Calculated properties

| crystal | space group | system | functional | remark | result |
|---|---|---|---|---|---|
| MgBeO2 | Pna21 | oxygen-site nitrogen, Wyckoff 4a (0.11, 0.15, 0.43), at the chemical potential limit that most favors the defect | r2SCAN with HSE06 band edges | - | ΔEf(q = 0) with the Fermi energy at the VBM 2.08 eV; ΔEf(q = -1) with the Fermi energy at the VBM 4.93 eV |
| Rb3AlP2 | Ibam | - | hybrid DFT (HSE06) | - | computed smallest valence-to-conduction band separation at the same k-point 1.29 eV; computed SOC-corrected band gap 1.29 eV |
| Ag4ZnIn | C2/m | - | DFT (r2SCAN) | - | average Ag Bader charge -0.14 e; average Zn Bader charge 0.20 e; average In Bader charge 0.37 e |
| CaRu2S5O | Cm | uniaxially strained by -1% along [100] | PBEsol+DMFT | - | largest screened d-shell local moment in the paramagnetic phase 0.200 μB; largest instantaneous d-shell magnetic moment 1.443 μB; mass enhancement m*/m 1.245 |
| BaGe2F6 | C2/c | (11-1)-oriented surface, terminated by F over F (out of GeF), Ge (out of GeF) and F, from the bulk band edges | DFT (r2SCAN) | - | valence band maximum below the vacuum level 6.79 eV |
| Hf4CN2 | P1 | P1 ordered phase, 25% dissimilar pairs | MACE-MPA-0 (machine-learned potential) | - | relative energy vs. C2/m ordering -13.56 meV atom⁻¹ |
| Ga2Te5 | Cc | - | r2SCAN+rVV10 and r2SCAN | - | maximum thickness-shear electromechanical coupling coefficient k² 21.4 %; highest transverse thin-film piezoelectric coefficient e31,f 1.38 C m⁻²; maximum harvesting FOM (e31,f)²/(ε_0ε_r) 3.7 GPa |
| CsRb2LaI6 | R3 | - | r2SCAN+rVV10 | - | average Cs Bader charge 0.83 e; average Rb Bader charge 0.84 e; average La Bader charge 1.91 e; average I Bader charge -0.74 e |
| In4AlS6 | Cc | - | r2SCAN+rVV10 | - | orbital-resolved DOS at EF for In 5s (eV⁻¹ per In atom) 0.18; orbital-resolved DOS at EF for In 5p (eV⁻¹ per In atom) 0.056; orbital-resolved DOS at EF for Al 3p (eV⁻¹ per Al atom) 0.017; orbital-resolved DOS at EF for S 3p (eV⁻¹ per S atom) 0.087 |
| Ti2ZnN MAX phase | - | - | DFT (r2SCAN) | - | intrinsic resistivity at 300 K 35.2 μΩ-cm |
| Sc8As4S3 | C2/m | - | DFT (r2SCAN) | - | second-order elastic constant C46 0.3 GPa |
| W5Si3-type pentavanadium trisilicide | - | - | DFT (r2SCAN) | - | closest Si–Si contact distance 2.35 angstrom; closest V–V contact distance 2.35 angstrom; V–Si nearest-neighbor distance 2.47 angstrom |
| HgHI | P1 | - | rev-vdW-DF2 | - | E_form -0.26 eV per atom |
| SrCa3Mg4 | P4/mmm | - | DFT (r2SCAN) | - | bulk modulus B0 25 GPa |
| Zr2Ir5Sn | Pbam | 193Ir Mössbauer spectrum | DFT (r2SCAN) | - | average isomer shift relative to Ir metal 0.10 mm/s |
| Tl2FeSbF6 | P21/m | - | r2SCAN+U+rVV10 | - | E_hull 179 meV atom⁻¹; density 6.72 g/cm3; SOC-corrected formation energy -2.006 eV per atom |
| Co5Rh2 | C2/c | - | DFT (r2SCAN) | - | μ_Rh 0.88 μB |
| SrPdCuSn2 | I-4m2 | - | DFT (r2SCAN) | - | color coordinate L* 70; a* (CIELAB colour) 6; b* coordinate in CIELAB colour space -7; chroma in the CIE L*a*b* colour space 9 |
| TaNbW2S8 | Pmm2 | - | r2SCAN+D4 | - | shear modulus G 33 GPa; Young's modulus of elasticity 83 GPa |
| chromium(III) oxide | R-3c | temperature: 600 K | r2SCAN+U | - | ω at 50% κph accumulation 122 cm-1; ω at 90% κph accumulation 288 cm-1 |
| HfPd2In | P4/mmm | -0.75% uniaxial strain along [100] | PET-OMat-S (machine-learned potential) | without LO-TO splitting | maximum zone-center phonon frequency (no LO-TO splitting) 150 cm-1 |
| Y4Pt3Au | Pmm2 | - | DFT (r2SCAN) | - | bulk modulus B0 105 GPa |
| Ba2AlS4 | P21/m | - | r2SCAN+rVV10 | - | second-order elastic constant C11 49.2 GPa; second-order elastic constant C12 25.2 GPa; second-order elastic constant C13 29.0 GPa; second-order elastic constant C22 94.3 GPa; second-order elastic constant C23 28.2 GPa; second-order elastic constant C33 60.2 GPa |
| C15 TaV2 | Fd-3m | spin-orbit: if heavy | Eliashberg theory (on r2SCAN's linear response, with PBEsol's spin-orbit correction) | - | intrinsic coherence length ξ0 (r²SCAN, SOC-corrected where applicable) 12 nm; superconducting gap variation across the Fermi surface (r2SCAN, SOC-corrected where applicable) 39 %; r2SCAN λ⟨ω²⟩ with spin-orbit correction where applied 483 meV² |